[r²SCAN+rVV10] La5BiAs4 (I4/mmm): energy above the convex hull = 38 meV/atom, E_coh = 5.28 eV per atom, total density of states (TDOS) at EF = 0.06 per eV per atom, bare Sommerfeld coefficient = 1.4 mJ/(mol K²), crystallographic density Dx = 6.48 g/cm³, formation energy E_f calculated with spin–orbit coupling (SOC) = -1.695 eV per atom
[r2SCAN] orthorhombic CaYZn4 (Immm, orthorhombic): energy above the convex hull = 18 meV/atom, E_coh = 2.38 eV per atom, total density of states (TDOS) at EF = 0.48 per eV per atom, bare Sommerfeld coefficient = 6.84 mJ/(mol K²), crystallographic density Dx = 5.26 g/cm³
[r²SCAN+U] Ho2Fe2O7 (Fd-3m): energy above the convex hull = 36 meV/atom, total density of states (TDOS) at EF = 0.17 per eV per atom, bare Sommerfeld coefficient = 4.4 mJ/(mol K²), crystallographic density Dx = 7.40 g/cm³, net non-4f magnetic moment = 8 μB per formula unit
[r2SCAN] tetragonal LaZn2Ge2 (I4/mmm, tetragonal): energy above the convex hull = 56 meV/atom, E_coh = 3.41 eV per atom, total density of states (TDOS) at EF = 0.28 per eV per atom, bare Sommerfeld coefficient = 3.30 mJ/(mol K²), crystallographic density Dx = 6.89 g/cm³
[r2SCAN] tetragonal CoNi2Rh9 (P4/mmm, tetragonal): energy above the convex hull = 24 meV/atom, E_coh = 5.23 eV per atom, total density of states (TDOS) at EF = 0.90 per eV per atom, bare Sommerfeld coefficient = 25.3 mJ/(mol K²), crystallographic density Dx = 11.57 g/cm³
[r2SCAN] tetragonal Ba2PdPt3Ge4 (P-4m2, tetragonal): energy above the convex hull = 27 meV/atom, E_coh = 4.86 eV per atom, total density of states (TDOS) at EF = 0.48 per eV per atom, bare Sommerfeld coefficient = 11.4 mJ/(mol K²), crystallographic density Dx = 9.98 g/cm³, formation energy E_f calculated with spin–orbit coupling (SOC) = -0.775 eV per atom
[r2SCAN] orthorhombic Nb2Ru2Zn (Cmcm, orthorhombic): energy above the convex hull = 83 meV/atom, E_coh = 5.63 eV per atom, total density of states (TDOS) at EF = 0.64 per eV per atom, bare Sommerfeld coefficient = 7.55 mJ/(mol K²), crystallographic density Dx = 9.85 g/cm³
[r2SCAN] Cu15Si4-type Li15Ge4: energy above the convex hull = 0.0 meV/atom, E_coh = 2.42 eV per atom, total density of states (TDOS) at EF = 0.33 per eV per atom, bare Sommerfeld coefficient = 14.6 mJ/(mol K²), crystallographic density Dx = 2.15 g/cm³
[r²SCAN+rVV10] monoclinic Tl2InPaSe4 (P2/m, monoclinic): energy above the convex hull = 64 meV/atom, E_coh = 4.04 eV per atom, total density of states (TDOS) at EF = 0.40 per eV per atom, bare Sommerfeld coefficient = 7.44 mJ/(mol K²), crystallographic density Dx = 7.64 g/cm³, formation energy E_f calculated with spin–orbit coupling (SOC) = -0.879 eV per atom
[r2SCAN] Ti3Rh (Cmcm): energy above the convex hull = 32 meV/atom, E_coh = 5.34 eV per atom, total density of states (TDOS) at EF = 0.62 per eV per atom, bare Sommerfeld coefficient = 5.88 mJ/(mol K²), crystallographic density Dx = 6.52 g/cm³
[r2SCAN] cubic Mn2WGa (Fm-3m, cubic): energy above the convex hull = 154 meV/atom, E_coh = 4.31 eV per atom, total density of states (TDOS) at EF = 0.40 per eV per atom, bare Sommerfeld coefficient = 3.76 mJ/(mol K²), crystallographic density Dx = 10.65 g/cm³, formation energy E_f calculated with spin–orbit coupling (SOC) = 0.020 eV per atom
[r2SCAN] rhombohedral Nb3Ru4In (R-3m, rhombohedral): energy above the convex hull = 40 meV/atom, E_coh = 6.16 eV per atom, total density of states (TDOS) at EF = 0.85 per eV per atom, bare Sommerfeld coefficient = 16.08 mJ/(mol K²), crystallographic density Dx = 10.41 g/cm³
[r2SCAN] cubic Laves phase NpRu2: energy above the convex hull = 0.0 meV/atom, E_coh = 5.87 eV per atom, total density of states (TDOS) at EF = 0.96 per eV per atom, bare Sommerfeld coefficient = 6.78 mJ/(mol K²), crystallographic density Dx = 13.78 g/cm³, formation energy E_f calculated with spin–orbit coupling (SOC) = -0.229 eV per atom
[r²SCAN+U+rVV10] tetragonal Cs3Cr2Cl7 (I4/mmm, tetragonal): energy above the convex hull = 20 meV/atom, total density of states (TDOS) at EF = 0.21 per eV per atom, bare Sommerfeld coefficient = 6.0 mJ/(mol K²), crystallographic density Dx = 3.68 g/cm³
[r²SCAN+rVV10] Sr8Ga2O (C2/m): energy above the convex hull = 95 meV/atom, E_coh = 2.87 eV per atom, total density of states (TDOS) at EF = 0.49 per eV per atom, bare Sommerfeld coefficient = 12.8 mJ/(mol K²), crystallographic density Dx = 3.32 g/cm³
[r2SCAN] orthorhombic Zr5Ti5Ge6 (Amm2, orthorhombic): energy above the convex hull = 12 meV/atom, E_coh = 5.54 eV per atom, total density of states (TDOS) at EF = 0.49 per eV per atom, bare Sommerfeld coefficient = 18.6 mJ/(mol K²), crystallographic density Dx = 6.60 g/cm³